{"formula": "LiTlPbCl6", "sg": "P-31c", "xc": "r²SCAN+rVV10", "E above hull [meV per atom]": 20, "cohesive energy per atom [eV/atom]": 3.02, "ρ [g cm⁻³]": 4.48, "ΔE_f with SOC [eV/atom]": -1.311}
{"formula": "Cu2CdSnTe4", "sg": "I-42m", "case": "In on Cd's site", "xc": "r²SCAN+rVV10 with HSE06 band edges", "donor level (+1/0) above E_v [eV]": 0.69, "donor level (+1/0) below E_c [eV]": 0.02}